First-principles data

When trigonal TlPu2Br6 (P-31m) is calculated with r2SCAN+U, the field gradient Vzz (Tl) is -1.28 ×10²¹ V/m², the field gradient's asymmetry (Tl) is 0.14, the field gradient Vzz (Br) is -8.47 ×10²¹ V/m², the field gradient's asymmetry (Br) is 0.32, the quadrupole coupling size (Br) is 63.2 MHz and the highest NQR line (Br) is 32.1 MHz.
When CaLaY2Co (P4/mmm) is calculated with r2SCAN, the field gradient Vzz (Ca) is 0.12 ×10²¹ V/m², the field gradient's asymmetry (Ca) is 0.00, the quadrupole coupling size (Ca) is 0.119 MHz, the highest NQR line (Ca) is 0.026 MHz, the field gradient Vzz (La) is 3.75 ×10²¹ V/m² and the field gradient's asymmetry (La) is 0.00.
When triclinic KRhH2F8 (P-1) is calculated with r2SCAN+rVV10, the field gradient Vzz (K) is -2.47 ×10²¹ V/m², the field gradient's asymmetry (K) is 0.95, the quadrupole coupling size (K) is 3.61 MHz, the highest NQR line (K) is 2.06 MHz, the field gradient Vzz (Rh) is 18.6 ×10²¹ V/m² and the field gradient's asymmetry (Rh) is 0.38.
When Cr2MnZnN (Amm2) is calculated with r2SCAN, the field gradient Vzz (Cr) is -5.46 ×10²¹ V/m², the field gradient's asymmetry (Cr) is 0.07, the quadrupole coupling size (Cr) is 19.8 MHz, the highest NQR line (Cr) is 9.91 MHz, the field gradient Vzz (Mn) is -6.76 ×10²¹ V/m² and the field gradient's asymmetry (Mn) is 0.25.
When monoclinic TlCeCr2O8 (C2/m) is calculated with r2SCAN+U, the field gradient Vzz (Tl) is -10.4 ×10²¹ V/m², the field gradient's asymmetry (Tl) is 0.17, the field gradient Vzz (Cr) is -1.68 ×10²¹ V/m², the field gradient's asymmetry (Cr) is 0.86, the quadrupole coupling size (Cr) is 6.09 MHz and the highest NQR line (Cr) is 3.40 MHz.
When monoclinic KTl3In2I6 (C2/m) is calculated with r2SCAN+rVV10, the field gradient Vzz (K) is 0.063 ×10²¹ V/m², the field gradient's asymmetry (K) is 0.07, the quadrupole coupling size (K) is 0.091 MHz, the highest NQR line (K) is 0.046 MHz, the field gradient Vzz (In) is 0.051 ×10²¹ V/m² and the field gradient's asymmetry (In) is 0.07.
When tetragonal YCu4Al8Si (I4/mmm) is calculated with r2SCAN, the field gradient Vzz (Y) is 5.04 ×10²¹ V/m², the field gradient's asymmetry (Y) is 0.00, the field gradient Vzz (Si) is -1.94 ×10²¹ V/m² and the field gradient's asymmetry (Si) is 0.00.
We ran r2SCAN on tetragonal ScFe2B2 (I4/mmm) and found that its field gradient Vzz (B) is -0.35 ×10²¹ V/m², its field gradient's asymmetry (B) is 0.00, its quadrupole coupling size (B) is 0.346 MHz and its highest NQR line (B) is 0.173 MHz.
When LaAu2Sb (Pmmn) is calculated with r2SCAN, the field gradient Vzz (La) is 1.64 ×10²¹ V/m², the field gradient's asymmetry (La) is 0.74, the quadrupole coupling size (La) is 8.17 MHz, the highest NQR line (La) is 1.65 MHz, the field gradient Vzz (Sb) is 13.0 ×10²¹ V/m² and the field gradient's asymmetry (Sb) is 0.38.
When tetragonal NiRhAl2 (P4/mmm) is calculated with r2SCAN, the field gradient Vzz (Ni) is -0.40 ×10²¹ V/m², the field gradient's asymmetry (Ni) is 0.00, the quadrupole coupling size (Ni) is 1.57 MHz, the highest NQR line (Ni) is 0.785 MHz, the field gradient Vzz (Rh) is 2.65 ×10²¹ V/m² and the field gradient's asymmetry (Rh) is 0.00.
When monoclinic ordered FeSb0.5As1.5 (Pm) is calculated with r2SCAN, the field gradient Vzz (Sb) is -27.9 ×10²¹ V/m², the field gradient's asymmetry (Sb) is 0.25, the quadrupole coupling size (Sb) is 366 MHz and the highest NQR line (Sb) is 109 MHz.
When monoclinic Pd6AgAu2 (C2/m) is calculated with r2SCAN, the field gradient Vzz (Ag) is 0.16 ×10²¹ V/m².
When tetragonal FrKS (P4/nmm) is calculated with r2SCAN+rVV10, the field gradient Vzz (Fr) is 6.17 ×10²¹ V/m², the field gradient's asymmetry (Fr) is 0.00, the field gradient Vzz (K) is -0.40 ×10²¹ V/m², the field gradient's asymmetry (K) is 0.00, the quadrupole coupling size (K) is 0.589 MHz and the highest NQR line (K) is 0.295 MHz.
When monoclinic NaTlP2O6 (C2/c) is calculated with r2SCAN, the field gradient Vzz (P) is -8.81 ×10²¹ V/m² and the field gradient's asymmetry (P) is 0.51.
We ran r2SCAN on cubic HfOSe (P2_13) and found that its field gradient Vzz (Hf) is 12.5 ×10²¹ V/m², its field gradient's asymmetry (Hf) is 0.00, its quadrupole coupling size (Hf) is 1022 MHz, its highest NQR line (Hf) is 219 MHz, its field gradient Vzz (O) is -3.23 ×10²¹ V/m² and its field gradient's asymmetry (O) is 0.00.
We ran r2SCAN+rVV10 on triclinic C14H14IN3O3S (P-1) and found that its field gradient Vzz (S) is 3.20 ×10²¹ V/m², its field gradient's asymmetry (S) is 0.22, its quadrupole coupling size (S) is 5.36 MHz, its highest NQR line (S) is 2.70 MHz, its field gradient Vzz (I) is 181 ×10²¹ V/m² and its field gradient's asymmetry (I) is 0.03.
When C6H17Cl3GeO2P2 (P-1) is calculated with r2SCAN+rVV10, the field gradient Vzz (Ge) is -10.1 ×10²¹ V/m², the field gradient's asymmetry (Ge) is 0.19, the quadrupole coupling size (Ge) is 47.8 MHz and the highest NQR line (Ge) is 7.95 MHz.
When hexagonal HfRh6Ge3P (P-6m2) is calculated with r2SCAN, the field gradient Vzz (Hf) is -8.94 ×10²¹ V/m², the field gradient's asymmetry (Hf) is 0.00, the quadrupole coupling size (Hf) is 728 MHz, the highest NQR line (Hf) is 156 MHz, the field gradient Vzz (Ge) is 9.39 ×10²¹ V/m² and the field gradient's asymmetry (Ge) is 0.68.
We ran r2SCAN+rVV10 on Ba2MgBr6 (P21/c) and found that its field gradient Vzz (Ba) is -3.40 ×10²¹ V/m², its field gradient's asymmetry (Ba) is 0.94, its quadrupole coupling size (Ba) is 19.4 MHz, its highest NQR line (Ba) is 11.0 MHz, its field gradient Vzz (Mg) is 0.66 ×10²¹ V/m² and its field gradient's asymmetry (Mg) is 0.91.
We ran r2SCAN on hexagonal PrPdAl (P-62m) and found that its field gradient Vzz (Al) is -1.10 ×10²¹ V/m², its field gradient's asymmetry (Al) is 0.39, its quadrupole coupling size (Al) is 3.90 MHz and its highest NQR line (Al) is 1.14 MHz.
We ran r2SCAN on Sr3AlGe2 (Pnma) and found that its field gradient Vzz (Al) is 0.73 ×10²¹ V/m², its field gradient's asymmetry (Al) is 0.07, its quadrupole coupling size (Al) is 2.58 MHz and its highest NQR line (Al) is 0.774 MHz.
When triclinic CuNi9O10 (P-1) is calculated with r2SCAN+U, the field gradient Vzz (Cu) is -18.7 ×10²¹ V/m², the field gradient's asymmetry (Cu) is 0.63, the quadrupole coupling size (Cu) is 99.3 MHz and the highest NQR line (Cu) is 52.8 MHz.
When monoclinic CuTe2Br (P2_1/c) is calculated with r2SCAN+rVV10, the field gradient Vzz (Cu) is 2.03 ×10²¹ V/m², the field gradient's asymmetry (Cu) is 0.37, the quadrupole coupling size (Cu) is 10.8 MHz, the highest NQR line (Cu) is 5.51 MHz, the field gradient Vzz (Br) is 11.4 ×10²¹ V/m² and the field gradient's asymmetry (Br) is 1.
We ran r2SCAN on cubic KHgF3 (Pm-3m) and found that its field gradient Vzz (K) is 0.00 ×10²¹ V/m², its field gradient Vzz (Hg) is 0.00 ×10²¹ V/m², its field gradient Vzz (F) is 10.8 ×10²¹ V/m² and its field gradient's asymmetry (F) is 0.00.
When monoclinic Ca2AlRhO6 (P2_1/c) is calculated with r2SCAN, the field gradient Vzz (Ca) is -2.11 ×10²¹ V/m², the field gradient's asymmetry (Ca) is 0.71, the quadrupole coupling size (Ca) is 2.08 MHz, the highest NQR line (Ca) is 0.422 MHz, the field gradient Vzz (Al) is -0.18 ×10²¹ V/m² and the field gradient's asymmetry (Al) is 0.32.
When monoclinic Cs2BaPbBr6 (P2_1/c) is calculated with r2SCAN+rVV10, the field gradient Vzz (Cs) is -2.53 ×10²¹ V/m², the field gradient's asymmetry (Cs) is 0.39, the quadrupole coupling size (Cs) is 0.210 MHz, the highest NQR line (Cs) is 0.044 MHz, the field gradient Vzz (Ba) is 2.04 ×10²¹ V/m² and the field gradient's asymmetry (Ba) is 0.64.
When BaLaAu2 (P4/mmm) is calculated with r2SCAN, the field gradient Vzz (Ba) is -6.81 ×10²¹ V/m², the field gradient's asymmetry (Ba) is 0.00, the quadrupole coupling size (Ba) is 38.8 MHz, the highest NQR line (Ba) is 19.4 MHz, the field gradient Vzz (La) is 5.96 ×10²¹ V/m² and the field gradient's asymmetry (La) is 0.00.
We ran r2SCAN on TlGd2Cu3S5 (Cmcm) and found that its field gradient Vzz (Tl) is 4.95 ×10²¹ V/m², its field gradient's asymmetry (Tl) is 0.18, its field gradient Vzz (Gd) is -6.05 ×10²¹ V/m², its field gradient's asymmetry (Gd) is 0.46, its quadrupole coupling size (Gd) is 186 MHz and its highest NQR line (Gd) is 96.1 MHz.
When orthorhombic Ca2CuRhN2 (Pmmm) is calculated with r2SCAN, the field gradient Vzz (Ca) is 3.01 ×10²¹ V/m², the field gradient's asymmetry (Ca) is 0.06, the quadrupole coupling size (Ca) is 2.97 MHz, the highest NQR line (Ca) is 0.637 MHz, the field gradient Vzz (Cu) is -9.65 ×10²¹ V/m² and the field gradient's asymmetry (Cu) is 0.46.
We ran r2SCAN on tetragonal TaNi12Ga3 (P4/mmm) and found that its field gradient Vzz (Ta) is 2.87 ×10²¹ V/m², its field gradient's asymmetry (Ta) is 0.00, its quadrupole coupling size (Ta) is 220 MHz and its highest NQR line (Ta) is 47.2 MHz.